Computed values

- half-Heusler TiRhSb: the relaxation of a second structure type (r2SCAN) DFT bandgap change ΔE$_g$ on going to the ZrBeSi-type phase -0.94 eV, relative volume change on going to the ZrBeSi-type phase -10.9 %